Q: What does r2SCAN meta-GGA give for GaAl5Te9 in Cm?
A: The shear modulus is 17 GPa and the Young's modulus is 41 GPa.

Q: What does r2SCAN meta-GGA give for AgSc(SO₄)₂ in C2/m?
A: The shear modulus is 20.3 GPa, the Young's modulus is 51.6 GPa, the Poisson ratio is 0.27, the density is 3.48 g/cm³, the hydrostatic bulk modulus is 21.3 GPa and the universal anisotropy index is 4.0.

Task: estimate the r2SCAN meta-GGA result for Ca₂PdSn₃ in Cm.
Answer: shear modulus 25.4 GPa, Young's modulus 66.4 GPa, Poisson ratio 0.31, density 5.91 g/cm³, hydrostatic bulk modulus 56.0 GPa and universal anisotropy index 0.31

Task: estimate the DFT (PBEsol) result for Ni2AlGe3 in P-4m2.
Answer: shear modulus 50 GPa and Young's modulus 133 GPa